DFT results

ordered Mg0.5Hg0.25Zn0.25S (I-42m) | r²SCAN+rVV10 | shear modulus: 21 GPa | Young's modulus: 58 GPa
Sc3Ni6Ga2 (Im-3m) | r²SCAN | shear modulus: 71.3 GPa | Young's modulus: 179 GPa | Poisson ratio: 0.26 | density: 6.68 g/cm³ | hydrostatic bulk modulus: 124 GPa | universal anisotropy index: 0.40
NbCoSi (Pnma) | r²SCAN | shear modulus: 141 GPa | Young's modulus: 352 GPa
Na3VO3S (R3c) | r²SCAN | shear modulus: 18.2 GPa | Young's modulus: 47.4 GPa | Poisson ratio: 0.30 | density: 2.61 g/cm³ | hydrostatic bulk modulus: 39.6 GPa | universal anisotropy index: 0.63